{"compound": "Zr3Co8Ni", "space_group": "R3m", "method": "r2SCAN+SOC", "spin contribution to the magnetization [T]": 0.75}
{"compound": "K2CaCd2Te4", "space_group": "C2/m", "method": "DFT-r2SCAN", "CBM effective mass [m0]": 0.25}